Calculated properties

compound & space group & functional & remark & ΔH$_{f}$ [eV/atom] \\
\hline
ordered MoSe$_{1.25}$Te$_{0.75}$ & P3m1 & r2SCAN+rVV10+SOC & - & -0.6 \\
Sr$_{4}$Zn$_{3}$ & R$\bar{3}$m & DFT (r2SCAN) & - & -0.1 \\
ordered Hf$_{0.5}$Ti$_{0.5}$TaSeTe$_{3}$ & P1 & DFT (LDA) & doubtful: it includes the strain energy of another functional's geometry & -0.6 \\
ordered Sr$_{0.5}$Ca$_{0.5}$Te$_{0.5}$Se$_{0.5}$ & R3m & r2SCAN+rVV10 & - & -2.1 \\
VPd$_{2}$ & Immm & hybrid DFT (HSE06) & - & -0.3 \\
Sr$_{2}$Pd$_{7}$In$_{12}$ & P$\bar{6}$ & DFT (r2SCAN) & - & -0.6 \\
Zr$_{3}$Cu$_{2}$Si$_{4}$ & C2/m & DFT (r2SCAN) & - & -0.7 \\
ordered InSb$_{0.6}$As$_{0.4}$ & C2 & DFT-PBEsol & - & -0.1 \\
HfAg & P4/nmm & DFT (r2SCAN) & - & -0.1 \\
ScInTe$_{3}$ & Cmc2$_{1}$ & optB86b-vdW & - & -0.7 \\
Ba$_{5}$Ru$_{3}$O$_{12}$ & Pnma & DFT (r2SCAN) & - & -2.2 \\
La$_{2}$Rh$_{2}$PdGa$_{3}$ & Amm2 & DFT-PBEsol & - & -0.8 \\
Ta3GaSi & Cmmm & DFT (r2SCAN) & - & -0.5 \\
AlPd$_2$Ce & Pnma & DFT (r2SCAN) & - & -0.9 \\
YTaSb & P4/nmm & DFT-PBEsol & - & -0.6 \\
ScMnFe$_{2}$C & P4/mmm & DFT (LDA) & doubtful & -0.3 \\
C$_{14}$H$_{8}$Te$_{2}$ & P2$_{1}$/c & r2SCAN+D4 & - & 0.1 \\
Au$_{2}$SbTe$_{2}$ & P$\bar{3}$m1 & r2SCAN+rVV10 & - & 0.0 \\
CsKSnSe$_{2}$S & C2/m & r2SCAN+rVV10 & - & -1.1 \\
La$_{4}$Ni$_{3}$Ge$_{12}$ & Pmm2 & DFT (r2SCAN) & - & -0.6 \\
Mg$_{3}$NbN$_{3}$F & R3m & DFT (r2SCAN) & - & -1.6 \\
TiNiCu$_{4}$Al$_{2}$ & Pmmm & optB86b-vdW & doubtful: it includes the strain energy of another functional's geometry & -0.2 \\
CaFe4V2O12 & P63/mmc & r2SCAN+U & - & -2.1 \\
La2CuSi & Pmm2 & PET-OMat-S (machine-learned potential) & - & -0.4 \\
La$_{4}$RhAl$_{12}$ & Im$\bar{3}$m & DFT (r2SCAN) & - & -0.5 \\
La$_{3}$MoS$_{6}$ & Pnnm & r2SCAN+rVV10 & - & -2.1 \\
NaTi$_{3}$Ru$_{2}$IrAlBi & I$\bar{4}$m2 & DFT-PBEsol & - & -0.6 \\
Hg$_{6}$S$_{2}$Te$_{3}$Se & P1 & optB86b-vdW & doubtful: it includes the strain energy of another functional's geometry & -0.1 \\
Y$_{8}$Ge$_{5}$P & I$\bar{4}$ & DFT (r2SCAN) & - & -1.1 \\
Hf4CN2 & I-4m2 & PET-MAD-S 1.6 (machine-learned potential) & - & -1.5 \\
ordered Ta$_{0.5}$Nb$_{0.5}$OBr$_{2}$I & Cm & HSE06+D3(BJ) & - & -1.6 \\
C$_{6}$H$_{7}$BrO$_{4}$ & P$\bar{1}$ & r2SCAN+rVV10 & - & -0.5 \\